PbIn2Br2Cl2 (C2/m) was studied in r2SCAN+rVV10, where its Pb 6s PDOS per atom integrated over occupied states equals 2.0, its centre of gravity of the occupied Pb 6s states with respect to the top of the valence band equals -7.12 eV, its Pb 6p PDOS per atom integrated over occupied states equals 1.3, its In 5s PDOS per atom integrated over occupied states equals 1.9, its centre of gravity of the occupied In 5s states with respect to the top of the valence band equals -2.51 eV and its In 5p PDOS per atom integrated over occupied states equals 0.9.
Within r²SCAN, AmLi$_3$As$_2$ (P$\bar{3}$m1, no. 164) is found to have an Am 6d PDOS per atom integrated over occupied states of 2.1, an Am 5f PDOS per atom integrated over occupied states of 6.6, a DOS-weighted average of E − E$_F$ over occupied Am 5f states of -0.59 eV, an As 4s PDOS per atom integrated over occupied states of 1.5, a DOS-weighted average of E − E$_F$ over occupied As 4s states of -10.04 eV and an As 4p PDOS per atom integrated over occupied states of 4.2.
MoCdTeO$_6$ (P$\bar{4}$2$_1$m, no. 113) was studied in r2SCAN+rVV10, where its Cd 4d PDOS per atom integrated over occupied states equals 9.9, its centre of gravity of the occupied Cd 4d states with respect to the top of the valence band equals -5.90 eV, its Mo 4d PDOS per atom integrated over occupied states equals 3.4, its centre of gravity of the occupied Mo 4d states with respect to the top of the valence band equals -3.83 eV, its Te 5s PDOS per atom integrated over occupied states equals 1.4 and its centre of gravity of the occupied Te 5s states with respect to the top of the valence band equals -7.58 eV.
Within r²SCAN, Bi$_4$Nb$_5$ (I4/m, no. 87) is found to have a Nb 4d PDOS per atom integrated over occupied states of 4.3, a DOS-weighted average of E − E$_F$ over occupied Nb 4d states of -1.94 eV, a Bi 6s PDOS per atom integrated over occupied states of 1.7, a DOS-weighted average of E − E$_F$ over occupied Bi 6s states of -11.30 eV, a Bi 6p PDOS per atom integrated over occupied states of 3.3 and a DOS-weighted average of E − E$_F$ over occupied Bi 6p states of -3.10 eV.
Within r2SCAN+rVV10, K3ScU2Se6 (C2/m) is found to have a Se 4p PDOS per atom integrated over occupied states of 4.8 and a centre of gravity of the occupied Se 4p states with respect to the top of the valence band of -3.44 eV.
Nb2IrB2 (Immm) was studied in r²SCAN, where its Nb 4d PDOS per atom integrated over occupied states equals 4.1, its DOS-weighted average of E − E$_F$ over occupied Nb 4d states equals -3.00 eV, its Ir 5d PDOS per atom integrated over occupied states equals 7.7, its DOS-weighted average of E − E$_F$ over occupied Ir 5d states equals -4.04 eV, its B 2p PDOS per atom integrated over occupied states equals 2.5 and its DOS-weighted average of E − E$_F$ over occupied B 2p states equals -4.35 eV.
Within r2SCAN+U+rVV10, SnMn$_2$CdCl$_8$ (P2/m, no. 10) is found to have a Cd 4d PDOS per atom integrated over occupied states of 10, a centre of gravity of the occupied Cd 4d states with respect to the top of the valence band of -8.11 eV, a Mn 3d PDOS per atom integrated over occupied states of 5.2, a centre of gravity of the occupied Mn 3d states with respect to the top of the valence band of -3.60 eV, a Sn 5s PDOS per atom integrated over occupied states of 2.0 and a centre of gravity of the occupied Sn 5s states with respect to the top of the valence band of -4.56 eV.
Within r²SCAN, GaSr$_4$Ge$_3$ (Pmm2, no. 25) is found to have a Ga 4s PDOS per atom integrated over occupied states of 1.4, a DOS-weighted average of E − E$_F$ over occupied Ga 4s states of -5.80 eV, a Ga 4p PDOS per atom integrated over occupied states of 2.8, a DOS-weighted average of E − E$_F$ over occupied Ga 4p states of -1.55 eV, a Ge 4s PDOS per atom integrated over occupied states of 1.6 and a DOS-weighted average of E − E$_F$ over occupied Ge 4s states of -8.21 eV.